Formula, Space group, Method, Single-crystal elastic constant C13 [GPa], Single-crystal elastic constant C33 [GPa], Single-crystal elastic constant C44 [GPa], VRH Poisson's ratio, Polycrystalline longitudinal elastic wave velocity v_l [km s⁻¹], Transverse sound velocity v_t of the polycrystalline aggregate [km s⁻¹]
trigonal CsGaPH, P3m1, DFT-PBEsol, 21.00, 49.51, 27.45, 0.233, 4.059, 2.395
trigonal MgPbSnTe3, P3m1, DFT (r2SCAN), 32.86, 70.31, 30.85, 0.273, 3.456, 1.932
Mg3WN4, I-42m, DFT-PBEsol, 106.7, 177.8, 82.53, 0.297, 6.492, 3.485
MgHgZn2Te4, P-4m2, PBEsol+D3, 48.97, 67.50, 16.87, 0.379, 3.515, 1.551